DFT results

chalcopyrite copper aluminum sulfide (I-42d, no. 122) was studied in DFT-r2SCAN, where its Frohlich coupling (hole) equals 0.72 and its Frohlich coupling (electron) equals 0.40.
AgInTeSe (Cc, no. 9) was studied in DFT-r2SCAN, where its Frohlich coupling (hole) equals 0.34 and its Frohlich coupling (electron) equals 0.16.
Y2HfS5 (Pnma, no. 62) was studied in DFT-r2SCAN, where its Frohlich coupling (hole) equals 1.0 and its Frohlich coupling (electron) equals 1.1.